r²SCAN with HSE06 band edges gives the point defect F_O in trigonal Ag2AlGaO4 (space group P-3m1) (site 2d, (x, y, z) = (1/3, 2/3, 0.08), μ_i set by the compound's decomposition phases) a midgap formation energy of 1.06 eV.

r²SCAN+rVV10 gives monoclinic Ac2CeSe6Tl3 (space group C2/m) an electron DOS mass m_de of 10 m0, a 300 K effective density of conduction-band states N_C of 8.2e+20 cm^-3, a ΔE to next CB (same spin) of 0.00 eV, an opposite-spin CB edge relative to the overall CB minimum of 0.39 eV, a density of states effective mass of holes of 20 m0 and a valence-band effective DOS at 300 K of 2.2e+21 cm^-3.

r²SCAN predicts that orthorhombic IrNiVW (space group Pmmm) has an interband contribution to ε_2 at 0.5 eV of 59, an interband contribution to ε_2 at 0.75 eV of 46, an interband contribution to ε_2 at 1 eV of 44, an interband contribution to ε_2 at 1.25 eV of 40, an interband contribution to ε_2 at 1.5 eV of 40 and an interband contribution to ε_2 at 2 eV of 38.

HSE06 predicts that tetragonal BeS2Zn (space group I-42d) has an ε_∞ of 5.08, an index of refraction (n) of 2.25, a birefringence δ of 0.025, a reflectivity below the band gap of 0.148 and an optical polarizability of 9.24 Å³ per formula unit.

r²SCAN predicts that BaPt (space group P63/mmc) (remark: metallic, and in good metals electrons carry most of the heat) has an electron thermal conductivity k_e at 300 K (WF law) of 26 W/m·K, a ratio of bulk modulus to shear modulus of 2.89, a compressional wave velocity of 2.97 km/s, a transverse wave speed c_T of 1.45 km/s, a mean sound velocity v_m of 1.63 km/s, a Debye temp. of 155 K and a κ_ph,min of 0.33 W/m·K.

r²SCAN gives rhombohedral AlB2GaN4 (space group R3m) (biaxially strained by -1% in the (0001) plane) a unit cell dimension a of 2.839 angstrom, a length of lattice vector c of 28.39 angstrom, a density of 4.385 g/cc, a ⟨d_NN⟩ of 1.659 angstrom, a shortest B nearest-neighbour distance of 1.513 angstrom and a distance from boron to the furthest atom in its first coordination sphere of 1.525 angstrom.

r²SCAN gives CNb2S MAX phase a g(E_F) of 0.44 per eV per atom.

r²SCAN predicts that La2FePtN (space group P4/mmm) has a ρλ figure of merit along the worst transport axis of 24.0 ×10⁻¹⁶ Ω m².